HSEsol gives CsTlTiO3 in Cmcm a cell volume (24 atoms) of 470.2 Å³ and a volume per atom of 19.59 Å³.
DFT-PBEsol predicts that MgZn2Se3 in #119 has a cell volume of 283.7 Å³ and a number of formula units Z of 2.
DFT-PBEsol gives CaZrC4 in #2 a cell volume (6 atoms) of 75.95 Å³.
SevenNet-0 (machine-learned potential) predicts that IrPtO4 in P-421m has a cell volume (Z = 2) of 134.5 Å³ and a volume per atom of 11.21 Å³.
r2SCAN+U gives Cu3VO5 in #11 a cell volume (18 atoms) of 250.4 Å³.
DFT-r2SCAN predicts that dilithium diselenide in #2 has a cell volume (Z = 1) of 84.44 Å³.
DFT-PBEsol gives ZrCoGa in #189 a cell volume (9 atoms) of 135.6 Å³.
PET-OMat-S (machine-learned potential) gives TaNb2W2Si10 in #69 a cell volume (Z = 4) of 861.1 Å³.
MACE-MPA-0 (machine-learned potential) predicts that Ag4Zn3 in I4/mmm (remark: doubtful: it relaxed to a cell whose proportions differ from the given one's by over 8%) has a cell volume (Z = 2) of 230.8 Å³.
DFT-r2SCAN gives PtRu in #166 a cell volume (hexagonal axes) of 86.55 Å³ and a number of atoms in the cell of 6.
PBE0 gives palmierite-type strontium orthovanadate a cell volume (hexagonal axes, 39 atoms) of 549.5 Å³.
DFT-r2SCAN predicts that Hf6GaSb2 in #189 has a cell volume (Z = 1) of 189.8 Å³ and a volume per atom of 21.09 Å³.
SevenNet-0 (machine-learned potential) gives Cr4Al23 in #194 a cell volume (54 atoms) of 846.6 Å³.
r2SCAN+D3(BJ) gives C20H28Cl2O4 in #14 a cell volume of 978.8 Å³ and a number of atoms in the cell of 108.
DFT-PBE gives SrCdDySbO6 in #216 a cell volume (40 atoms) of 580.3 Å³.
DFT-HSE06 gives Hg2SO4 in C2 a cell volume of 262.2 Å³ and a number of atoms in the cell of 14.